Computed values

Calculations on KLi<sub>2</sub>Sb (#225) with PBE yield a net spin moment of 0.0 μ_B/atom.